Calculated properties

Within r2SCAN+rVV10, the interface between Pb(111) and polar orthorhombic hafnia-type HfO2(110) is found to have a separation between the metal and substrate slabs of 2.62 angstrom.
the interface between Re(0001) and polar orthorhombic hafnia-type ZrO2(210) was studied in r2SCAN+rVV10, where its separation between the metal and substrate slabs equals 2.01 angstrom.
the interface between Co(0001) and NaF(110) was studied in r2SCAN+rVV10, where its separation between the metal and substrate slabs equals 2.40 angstrom.
Within r2SCAN+rVV10, the interface between Ag(001) and Mo2C(101) is found to have a separation between the metal and substrate slabs of 1.90 angstrom.
the interface between Ru(0001) and β-gallia-type Ga2O3(100) was studied in r2SCAN+rVV10, where its separation between the metal and substrate slabs equals 2.33 angstrom.
Within r2SCAN+rVV10, Al3Sc(111) on Al2O3(100) (β-gallia structure) is found to have a separation between the metal and substrate slabs of 2.75 angstrom.